crystal  symmetry  functional  result
Tl2CdSnSe4  I-42m  r2SCAN+D3  cell volume 447.7 Å³; number of formula units Z 2; volume per atom 27.98 Å³
CsAcSSe  R3m  DFT-r2SCAN  volume of the unit cell (hexagonal axes, 12 atoms) 446.1 Å³
C4H9NO4Te  No. 7  rVV10  volume of the unit cell (Z = 2) 395.6 Å³; volume per atom 10.41 Å³
La5Ir2O12  C2/m  DFT-r2SCAN  unit cell volume (Z = 2) 586.0 Å³
Sr7Sc6TiO18  No. 148  DFT-r2SCAN  unit cell volume (hexagonal axes, 96 atoms) 1361 Å³
Ba2YZrO6  C2/m  DFT-PBEsol  unit-cell volume (Z = 2) 310.2 Å³
Mg2ZnSSe2  No. 156  DFT-PBEsol  unit cell volume (12 atoms) 284.1 Å³
Eu2Pd3AuGa4  No. 115  DFT-r2SCAN  unit-cell volume (10 atoms) 197.5 Å³
MnCoB  No. 46  AM05  cell volume V 102.3 Å³; number of atoms in the cell 12; volume per atom 8.526 Å³
Cd2Zn5S7  No. 160  MACE-MPA-0 (machine-learned potential)  unit cell volume (hexagonal axes, Z = 3) 916.4 Å³; volume per atom 21.82 Å³
LaYLu4N6  No. 5  DFT-PBEsol  volume of the unit cell 338.1 Å³; number of atoms in the cell 24
MgCu3  No. 166  PET-OMAD-S (machine-learned potential)  volume of the conventional unit cell (hexagonal axes) 158.0 Å³; number of atoms in the cell 12
Y2Ru2Zn  No. 71  DFT-PBEsol  volume of the unit cell 193.0 Å³; number of formula units Z 2
NaAs  No. 19  DFT-r2SCAN  cell volume V 385.8 Å³; number of formula units Z 8; volume per atom 24.11 Å³
Ti2Os  No. 164  r2SCAN-L  unit cell volume 92.71 Å³; number of atoms in the cell 6; volume per atom 15.45 Å³
Hg2P2Se6  No. 15  r2SCAN+D4  unit cell volume (40 atoms) 1032 Å³; volume per atom 25.81 Å³
Au4Zn3  No. 148  DFT-r2SCAN  unit cell volume (hexagonal axes) 670.3 Å³; number of atoms in the cell 42; volume per atom 15.96 Å³
CdAs  No. 225  DFT-PBE  volume of the conventional unit cell 181.2 Å³; number of atoms in the cell 8
Ni2SeS  P-6m2  DFT-PBE  volume of the unit cell 57.92 Å³; number of formula units Z 1
Mn  No. 69  PET-OMat-S (machine-learned potential)  volume of the conventional unit cell (4 atoms) 45.24 Å³
Sc2Rh6B  No. 225  DFT-PBEsol  unit cell volume (Z = 4) 496.5 Å³
ScNi  No. 221  optB88-vdW  unit cell volume 31.26 Å³; number of atoms in the cell 2; volume per atom 15.63 Å³
SrEuAg2Cu2Ge4  No. 21  DFT-PBEsol  volume of the conventional unit cell 380.5 Å³; number of formula units Z 2
BaPd3Si5  P63mc  DFT-r2SCAN  volume of the unit cell (Z = 2) 324.2 Å³